Simulation summary

Ca3PbSe4 (P4/mmm, #123)
functional: vdW-DF-cx
conventional cell volume (8 atoms): 211.8 Å³
volume per atom: 26.47 Å³